formula	symmetry	theory	result
Zn5Ga2	I4/mmm	DFT (r2SCAN)	energy of formation 0.06 eV per atom
YAg8Zn4	I4/mmm	DFT (r2SCAN)	unscreened plasma energy of free electrons 5.88 eV; lowest plasmon 7.60 eV; plasmonic quality −ε1/ε2 at 633 nm 1.6; sunlight absorbed by an opaque piece 22 %; daylight through a 10 nm film 35 %; width of hyperbolic range 0.00 eV
GdRuO4	C2/c	r2SCAN and HSE06	static permittivity 18.8
CuPt-ordered InGaP2	R3m	hybrid DFT (HSE06)	electronic permittivity 9.14; refractive index 3.02; birefringence 0.013; reflectance below the gap 0.253; electronic polarisability 16.0 Å³ per formula unit